Calculated properties

rhombohedral Sc₃FeCo₈ (R3m) | r2SCAN | Sc 3d PDOS at EF (states/eV/Sc atom) 0.45 | Fe 3d PDOS at EF (states/eV/Fe atom) 0.88 | Co 3d PDOS at EF (states/eV/Co atom) 1.04
Ti4NiZn3 (P4/mmm) | r2SCAN | Ti 3d PDOS at EF (states/eV/Ti atom) 0.56 | Ni 3d PDOS at EF (states/eV/Ni atom) 0.53 | Zn 3d PDOS at EF (states/eV/Zn atom) 0.006
hexagonal Zr₆Ru₅Al₇ (P6₃/mcm) | r2SCAN | Zr 4d PDOS at EF (states/eV/Zr atom) 0.79 | Ru 4d PDOS at EF (states/eV/Ru atom) 0.53 | Al 3p PDOS at EF (states/eV/Al atom) 0.37
SrMn5P3 (Cmcm) | r2SCAN | Sr 4d PDOS at EF (states/eV/Sr atom) 0.29 | Mn 3d PDOS at EF (states/eV/Mn atom) 0.46 | P 3p PDOS at EF (states/eV/P atom) 0.056
orthorhombic Ba₃Al₁₁ (Immm) | r2SCAN | Ba 5d PDOS at EF (states/eV/Ba atom) 0.56 | Al 3p PDOS at EF (states/eV/Al atom) 0.30
orthorhombic TiV₆Al (Amm2) | r2SCAN | Ti 3d PDOS at EF (states/eV/Ti atom) 0.95 | V 3d PDOS at EF (states/eV/V atom) 0.74 | Al 3p PDOS at EF (states/eV/Al atom) 0.068
monoclinic Bi₂NiRhO₈ (P2/m) | r2SCAN+U | Bi 6s PDOS at EF (states/eV/Bi atom) 0.003 | Bi 6p PDOS at EF (states/eV/Bi atom) 0.010 | Ni 3d PDOS at EF (states/eV/Ni atom) 0.027 | Rh 4d PDOS at EF (states/eV/Rh atom) 0.99 | O 2p PDOS at EF (states/eV/O atom) 0.10
tetragonal La₂Ag₃ (I4/mmm) | r2SCAN | La 5d PDOS at EF (states/eV/La atom) 1.23 | La 4f PDOS at EF (states/eV/La atom) 0.13 | Ag 4d PDOS at EF (states/eV/Ag atom) 0.055
tetragonal ZrCuSi₂ (I4/mmm) | r2SCAN | Zr 4d PDOS at EF (states/eV/Zr atom) 0.49 | Cu 3d PDOS at EF (states/eV/Cu atom) 0.076 | Si 3p PDOS at EF (states/eV/Si atom) 0.25
orthorhombic Ti₈CrGa₂ (Immm) | r2SCAN | Ti 3d PDOS at EF (states/eV/Ti atom) 0.80 | Cr 3d PDOS at EF (states/eV/Cr atom) 0.55 | Ga 4s PDOS at EF (states/eV/Ga atom) 0.010 | Ga 4p PDOS at EF (states/eV/Ga atom) 0.19
Nb12Sn3Te (Pmmm) | r2SCAN | Nb 4d PDOS at EF (states/eV/Nb atom) 1.21 | Sn 5s PDOS at EF (states/eV/Sn atom) 0.028 | Sn 5p PDOS at EF (states/eV/Sn atom) 0.24 | Te 5s PDOS at EF (states/eV/Te atom) 0.019 | Te 5p PDOS at EF (states/eV/Te atom) 0.080
cubic Ti₂Fe₂₁B₆ (Fm-3m) | r2SCAN | Ti 3d PDOS at EF (states/eV/Ti atom) 0.47 | Fe 3d PDOS at EF (states/eV/Fe atom) 0.66 | B 2p PDOS at EF (states/eV/B atom) 0.21
triclinic Ta₂Nb₄W (P-1) | r2SCAN | Ta 5d PDOS at EF (states/eV/Ta atom) 1.07 | Nb 4d PDOS at EF (states/eV/Nb atom) 1.00 | W 5d PDOS at EF (states/eV/W atom) 0.66
monoclinic SrMg₉Ag₃ (C2/m) | r2SCAN | Sr 4d PDOS at EF (states/eV/Sr atom) 1.42 | Ag 4d PDOS at EF (states/eV/Ag atom) 0.038
B2 RhGa (Pm-3m) | r2SCAN | Rh 4d PDOS at EF (states/eV/Rh atom) 0.37 | Ga 4s PDOS at EF (states/eV/Ga atom) 0.055 | Ga 4p PDOS at EF (states/eV/Ga atom) 0.14
trigonal LaGaGe (P3m1) | r2SCAN | La 5d PDOS at EF (states/eV/La atom) 0.18 | La 4f PDOS at EF (states/eV/La atom) 0.072 | Ga 4s PDOS at EF (states/eV/Ga atom) 0.030 | Ga 4p PDOS at EF (states/eV/Ga atom) 0.098 | Ge 4s PDOS at EF (states/eV/Ge atom) 0.023 | Ge 4p PDOS at EF (states/eV/Ge atom) 0.070